{"formula": "NbGe₃", "sg": "P2₁/c", "xc": "r2SCAN", "conventional cell volume (Z = 16) [Å³]": 1214}
{"formula": "CsSnSb", "sg": "Imm2", "xc": "r2SCAN+rVV10", "cell volume [Å³]": 484.9, "number of formula units Z": 4, "volume per atom [Å³]": 40.41}
{"formula": "In₄PN₃", "sg": "P4̄3m", "xc": "RPBE", "cell volume (8 atoms) [Å³]": 149.2, "volume per atom [Å³]": 18.65}
{"formula": "monoclinic CrS", "xc": "HSE06+D3", "remark": "D3 may have made this false", "unit-cell volume [Å³]": 129.1, "number of formula units Z": 4, "volume per atom [Å³]": 16.14}
{"formula": "TaNbP₂", "sg": "Pc", "xc": "PBEsol", "unit-cell volume (8 atoms) [Å³]": 124.0}
{"formula": "LaAg2Al3", "sg": "P6/mmm", "xc": "r2SCAN", "cell volume [Å³]": 118.6, "number of formula units Z": 1, "volume per atom [Å³]": 19.77}
{"formula": "Na2PdTe2", "sg": "Immm", "xc": "r2SCAN+rVV10", "cell volume [Å³]": 267.8, "number of formula units Z": 2}
{"formula": "MgMnSn₂H₆", "sg": "Amm2", "xc": "PBE", "unit cell volume [Å³]": 242.7, "number of atoms in the cell": 20}
{"formula": "Hf₃NbTe₂", "sg": "P4mm", "xc": "r2SCAN+D4", "unit cell volume (Z = 1) [Å³]": 144.5, "volume per atom [Å³]": 24.09}
{"formula": "Co₄Sn₅", "sg": "C2/m", "xc": "r2SCAN", "conventional cell volume [Å³]": 3541, "number of formula units Z": 16}
{"formula": "SiGe", "sg": "Cm", "xc": "r2SCAN", "cell volume [Å³]": 341.6, "number of atoms in the cell": 16}
{"formula": "Gd3ScO6", "sg": "R-3", "xc": "r2SCAN", "unit cell volume (hexagonal axes, Z = 6) [Å³]": 880.2, "volume per atom [Å³]": 14.67}
{"formula": "Ga₅P₂As₂Sb", "sg": "R3m", "xc": "r2SCAN", "conventional cell volume (hexagonal axes) [Å³]": 686.0, "number of formula units Z": 3}
{"formula": "Pb₃SnS₄", "sg": "Pmn2₁", "xc": "PBEsol", "volume of the unit cell [Å³]": 404.5, "number of formula units Z": 2}
{"formula": "YMgIn3SnN6", "sg": "P3", "xc": "r2SCAN", "unit cell volume (36 atoms) [Å³]": 541.1, "volume per atom [Å³]": 15.03}
{"formula": "Hf₃Zn₂In", "sg": "P4/mmm", "xc": "HSE12s", "conventional cell volume [Å³]": 116.5, "number of atoms in the cell": 6, "volume per atom [Å³]": 19.42}
{"formula": "TmCuAl", "sg": "Cmcm", "xc": "r2SCAN", "unit cell volume [Å³]": 423.4, "number of atoms in the cell": 24, "volume per atom [Å³]": 17.64}
{"formula": "AlAgSeS", "sg": "P3m1", "xc": "rMS-RPBEl", "unit-cell volume [Å³]": 241.7, "number of atoms in the cell": 12}
{"formula": "Ga₂PAs", "sg": "P3m1", "xc": "PET-OMAD-S (machine-learned potential)", "cell volume V [Å³]": 170.9, "number of formula units Z": 2}
{"formula": "MgDyAlPb2", "sg": "P3m1", "xc": "r2SCAN", "unit cell volume [Å³]": 138.6, "number of atoms in the cell": 5, "volume per atom [Å³]": 27.71}
{"formula": "SrAg2PbS4", "sg": "I-42m", "xc": "PBEsol", "cell volume V [Å³]": 363.4, "number of atoms in the cell": 16, "volume per atom [Å³]": 22.71}
{"formula": "Sr₂LaCoO₅", "sg": "Pmma", "xc": "r2SCAN+U", "unit cell volume (18 atoms) [Å³]": 249.8, "volume per atom [Å³]": 13.88}
{"formula": "CaZrO₃", "sg": "Cmcm", "xc": "MACE-MPA-0 (machine-learned potential)", "unit cell volume (20 atoms) [Å³]": 262.5, "volume per atom [Å³]": 13.12}
{"formula": "LiNbO3-type LiTaO₃", "xc": "PBE+D3", "unit-cell volume (hexagonal axes, 30 atoms) [Å³]": 316.2}
{"formula": "In₄Al₃N₂P₅", "sg": "R3m", "xc": "r2SCAN", "unit cell volume (hexagonal axes) [Å³]": 852.5, "number of atoms in the cell": 42}
{"formula": "Y₆Al₂N", "sg": "Fm3̄m", "xc": "PBEsol", "unit cell volume (Z = 4) [Å³]": 854.1, "volume per atom [Å³]": 23.72}
{"formula": "SrCu4Sb2", "sg": "R-3m", "xc": "PBEsol", "volume of the unit cell (hexagonal axes, 21 atoms) [Å³]": 395.3}
{"formula": "ReMoP₂I₂", "sg": "Pmc2₁", "xc": "rev-vdW-DF2", "volume of the unit cell [Å³]": 264.6, "number of formula units Z": 2, "volume per atom [Å³]": 22.05}
{"formula": "YGa", "sg": "Cmcm", "xc": "BLYP", "cell volume [Å³]": 200.3, "number of formula units Z": 4}
{"formula": "Ta₃MoCo₂Cu₂", "sg": "P4mm", "xc": "EAM (force field)", "remark": "doubtful: it relaxed to a cell whose proportions differ from the given one's by over 8%", "unit-cell volume [Å³]": 115.8, "number of formula units Z": 1, "volume per atom [Å³]": 14.48}
{"formula": "BiMg₂AlO₆", "sg": "R3", "xc": "r2SCAN", "cell volume (hexagonal axes, 30 atoms) [Å³]": 321.0}
{"formula": "Hf2ZrN4", "sg": "Cmcm", "xc": "HSE06", "volume of the conventional unit cell (Z = 4) [Å³]": 333.8}